r2SCAN+rVV10 gives monoclinic CeLi₃Sc₂Te₆ (C2/m) a conventional cell volume of 658.1 Å³ and a number of formula units Z of 2.
DFT-PBEsol gives rhombohedral Bi₂O₆RuTi (R3̄) a unit cell volume (hexagonal axes) of 355.3 Å³, a number of atoms in the cell of 30 and a volume per atom of 11.84 Å³.
SevenNet-l3i5 (machine-learned potential) predicts that orthorhombic Na₃NpO₄ (Fmmm) has a unit-cell volume (Z = 8) of 865.4 Å³ and a volume per atom of 13.52 Å³.
r2SCAN+rVV10 predicts that orthorhombic Ca₃N₃V (Cmcm) has a unit cell volume (Z = 4) of 439.0 Å³ and a volume per atom of 15.68 Å³.
DFT-r2SCAN gives Nb3CuAg (I4mm) a conventional cell volume of 166.7 Å³ and a number of atoms in the cell of 10.
r2SCAN+D3(BJ) gives monoclinic NbSe₄W (Cm) a volume of the unit cell (12 atoms) of 253.6 Å³ and a volume per atom of 21.14 Å³.
DFT-r2SCAN gives hexagonal BiC₂Hf₄Se (P6̄m2) a unit cell volume of 136.0 Å³, a number of formula units Z of 1 and a volume per atom of 17.00 Å³.
DFT-HSE06 gives hexagonal AlTiZn (P6₃/mmc) a unit cell volume of 92.43 Å³, a number of atoms in the cell of 6 and a volume per atom of 15.41 Å³.
PET-OMat-S (machine-learned potential) predicts that BaFe2O6 (P-31m) (remark: not the ground state) has a volume of the conventional unit cell of 127.4 Å³ and a number of formula units Z of 1.
DFT-PBEsol gives tetragonal Ge₃O₈Sr₅ (I4mm) a unit cell volume of 472.3 Å³, a number of formula units Z of 2 and a volume per atom of 14.76 Å³.
r2SCAN+rVV10 predicts that triclinic BaGa₂GeSe₆ (P1) has a unit cell volume (Z = 1) of 265.4 Å³.
DFT-r2SCAN gives orthorhombic NiRu₃W₄ (Fmmm) a cell volume V of 460.3 Å³, a number of formula units Z of 4 and a volume per atom of 14.38 Å³.
DFT-PBE predicts that tetragonal ordered Ga₂P₀.₅Sb₀.₅Bi (I4̄2m) has a unit-cell volume (16 atoms) of 464.7 Å³ and a volume per atom of 29.04 Å³.
r2SCAN+rVV10 gives scheelite-type AsO₄Y a cell volume V (Z = 4) of 277.4 Å³ and a volume per atom of 11.56 Å³.
optPBE-vdW gives tetragonal GaY₂ (I4/mmm) a unit cell volume (6 atoms) of 159.2 Å³.
PBE+D3(BJ) gives monoclinic Hg₄SSeTe₂ (Pm) a unit cell volume of 254.3 Å³ and a number of formula units Z of 1.
DFT-HSE06 predicts that triclinic GePt₅ (P1̄) has a unit cell volume of 91.28 Å³ and a number of formula units Z of 1.
DFT-r2SCAN predicts that LaMgSi (Pnma) has a unit cell volume of 293.2 Å³ and a number of formula units Z of 4.
r2SCAN+rVV10 gives monoclinic BrCl₂Tb (C2/m) a conventional cell volume of 506.9 Å³ and a number of atoms in the cell of 16.
DFT-r2SCAN predicts that ZnInAlTe4 (I-4) has a unit cell volume of 460.4 Å³ and a number of atoms in the cell of 14.
SevenNet-0 (machine-learned potential) predicts that cubic AlIrMnTa (F4̄3m) has a unit-cell volume (16 atoms) of 231.7 Å³.
r2SCAN+rVV10 predicts that monoclinic F₃P (Cm) has a cell volume V (8 atoms) of 126.6 Å³ and a volume per atom of 15.82 Å³.
PBEsol+D3(BJ) predicts that trigonal Cd₆SSe₅ (P31m) has a unit-cell volume of 323.9 Å³ and a number of formula units Z of 1.
SevenNet-0 (machine-learned potential) predicts that trigonal MgO₂Sn (P3m1) has a unit-cell volume of 137.2 Å³, a number of atoms in the cell of 8 and a volume per atom of 17.15 Å³.